Simulation summary

BaSrFeBiO<sub>6</sub> [F-43m]
functional: PET-OMat-S (machine-learned potential)
remark: not the ground state
unit cell volume: 573.3 Å³
number of formula units Z: 4
volume per atom: 14.33 Å³